Computed values

| formula | symmetry | case | theory | result |
|---|---|---|---|---|
| MnNaSi2O6 clinopyroxene | - | - | r²SCAN+U | electrons per atom (filled shells, Mn 3d) 4.9; band centre from the valence band top (filled shells, Mn 3d) -3.73 eV; electrons per atom (filled shells, Si 3p) 0.9; band centre from the valence band top (filled shells, Si 3p) -5.60 eV; electrons per atom (filled shells, O 2p) 5.2; band centre from the valence band top (filled shells, O 2p) -3.78 eV |
| MgZn3Se4 | I-42m | - | r²SCAN | isochoric specific heat at 298 K 0.350 J/(g K) |
| CuYBaTe3 | No. 63 | T = 600 K | r²SCAN+rVV10 | frequency below which heat is carried in 100 nm grains (50%) 39 cm-1; frequency below which heat is carried in 100 nm grains (90%) 103 cm-1 |
| Al4Ga2Mg2O11 | No. 12 | - | r²SCAN | magnetic moment 0.00 μB per atom |